Calculated properties

## La6N3S4Cl (space group Pnma)
DFT (r2SCAN) results
effective hole mass parallel to b: 2.0 mₑ
hole effective mass along [001]: 7.2 mₑ
a-axis hole mass m$_{h}$,a: 21 mₑ

## CuC$_{6}$H$_{8}$O$_{4}$·2H$_{2}$O (space group P$\bar{1}$, #2)
r²SCAN+rVV10 results
hole effective mass at 20 degrees from the direction perpendicular to the ab plane: 0.98 mₑ
m*$_{h}$ (16° off [110]): 5.9 mₑ
m* of holes at 24° from the normal to (100): 12 mₑ

## SrAg$_{2}$SiSe$_{4}$ (space group I222, #23)
r²SCAN+rVV10 results
a-axis hole mass m$_{h}$,a: 0.26 mₑ
effective hole mass parallel to b: 0.32 mₑ
hole effective mass along [001]: 0.66 mₑ

## CmTlPo$_{2}$ (space group R$\bar{3}$m, #166)
r²SCAN+rVV10 results
m* of holes parallel to the (001) plane: 0.34 mₑ
hole effective mass along [001]: 0.18 mₑ

## C$_{2}$H$_{5}$ClN$_{6}$PbS (space group P2$_{1}$/c, #14)
r²SCAN+rVV10 results
effective hole mass parallel to b: 1.8 mₑ
hole effective mass at 22 degrees from the direction perpendicular to the ab plane: 12 mₑ
m*$_{h}$ (9° off [10$\bar{1}$]): 15 mₑ

## CsKGeF6 (space group P312)
DFT (r2SCAN) results
hole effective mass along [001]: 42 mₑ

## CuInSeS (space group Cc, #9)
DFT (r2SCAN) results
effective hole mass along a direction tilted 12° from the c axis: 0.55 mₑ
effective hole mass parallel to b: 1.1 mₑ
m* of holes at 12° from the normal to (100): 1.5 mₑ

## Hg(AsF$_{6}$)Cl (space group C2, #5)
DFT (r2SCAN) results
hole effective mass along [001]: 2.0 mₑ

## CsNa3P4O12·4H2O (space group Imm2)
DFT (r2SCAN) results
a-axis hole mass m$_{h}$,a: 7.1 mₑ

## BaB$_{2}$S$_{4}$ (space group Cc, #9)
DFT (r2SCAN) results
hole effective mass at 2 degrees from the direction perpendicular to the ab plane: 1.9 mₑ
effective hole mass parallel to b: 4.2 mₑ
hole band mass in a direction inclined at 2° to [100]: 5.5 mₑ

## K3Mo2Cl9 (space group P63/m)
r²SCAN+U+rVV10 results
m* of holes parallel to the (001) plane: 5.3 mₑ
hole effective mass along [001]: 22 mₑ

## Bi$_{2}$SnS$_{4}$ (space group C2/m, #12)
r²SCAN+rVV10 results
out-of-plane hole effective mass (⊥ ab): 0.48 mₑ
effective hole mass parallel to b: 0.50 mₑ
a-axis hole mass m$_{h}$,a: 0.87 mₑ

## KLaP4O12 (space group P21)
DFT (r2SCAN) results
effective hole mass parallel to b: 3.3 mₑ
m*$_{h}$ (3° off [10$\bar{1}$]): 6.4 mₑ
m*$_{h}$ (9° off [101]): 26 mₑ

## AcCrO$_{4}$F (space group C2/m, #12)
DFT (r2SCAN) results
effective hole mass along a direction tilted 7° from the c axis: 3.5 mₑ
m* of holes at 7° from the normal to (100): 12 mₑ
effective hole mass parallel to b: 37 mₑ

## KLiMgS2 (space group C2/m)
DFT (r2SCAN) results
hole band mass in a direction inclined at 18° to [100]: 1.9 mₑ
effective hole mass parallel to b: 3.2 mₑ
hole effective mass at 18 degrees from the direction perpendicular to the ab plane: 8.6 mₑ

## Sr$_{4}$BiSbO (space group I4mm, #107)
r²SCAN+rVV10 results
m* of holes parallel to the (001) plane: 0.30 mₑ
hole effective mass along [001]: 2.3 mₑ